DFT results

glassy Hf–La–Zr–O–N (20.6 at.% Hf, 14.9 at.% La, 4.8 at.% Zr, 32.2 at.% O and 27.4 at.% N) / DFT-r2SCAN (remark: a learned potential made the glass) / static dielectric constant: 24.541
glassy GeSe (atomic ratio Ge:Se = 48:52) / DFT-r2SCAN (remark: a learned potential made the glass) / static dielectric constant: 19.137
glassy Al–B–Si–O (30.5 at.% Al, 7.1 at.% B, 2 at.% Si and 60.4 at.% O) / DFT-r2SCAN (remark: a learned potential made the glass) / static dielectric constant: 7.753
glassy Hf–Ta–Al–O (26.3 at.% Hf, 3.7 at.% Ta, 3.3 at.% Al and 66.7 at.% O) / DFT-r2SCAN (remark: a learned potential made the glass) / static dielectric constant: 18.002
amorphous Hf40Zr40Y20 oxynitride with 19% N / DFT-r2SCAN (remark: a learned potential made the glass) / static dielectric constant: 23.621
glassy SnSe (atomic ratio Sn:Se = 14:86) / DFT-r2SCAN (remark: a learned potential made the glass) / static dielectric constant: 10.508
amorphous Zn29In27Ge23Sn21 oxide / DFT-r2SCAN (remark: a learned potential made the glass) / static dielectric constant: 14.231
glassy Ta–Hf–Zr–O (21.4 at.% Ta, 4.5 at.% Hf, 3.9 at.% Zr and 70.2 at.% O) / DFT-r2SCAN (remark: a learned potential made the glass) / static dielectric constant: 18.124
glassy Si–Ca–O (25.7 at.% Si, 11.5 at.% Ca and 62.8 at.% O) / DFT-r2SCAN (remark: a learned potential made the glass) / static dielectric constant: 6.02
glassy Ta–Si–O (22.7 at.% Ta, 6.8 at.% Si and 70.5 at.% O) / DFT-r2SCAN (remark: a learned potential made the glass) / static dielectric constant: 14.046
amorphous Ti54Ba24Nb22 oxide / DFT-r2SCAN (remark: a learned potential made the glass) / static dielectric constant: 21.616
glassy Si–Y–Li–O (18.9 at.% Si, 15.1 at.% Y, 3.8 at.% Li and 62.3 at.% O) / DFT-r2SCAN (remark: a learned potential made the glass) / static dielectric constant: 9.23
glassy Al–B–Si–O (26 at.% Al, 6.6 at.% B, 6.2 at.% Si and 61.2 at.% O) / DFT-r2SCAN (remark: a learned potential made the glass) / static dielectric constant: 6.51
glassy GaGeTe (atomic ratio Ga:Ge:Te = 22:36:42) / DFT-r2SCAN (remark: a learned potential made the glass) / static dielectric constant: 20.2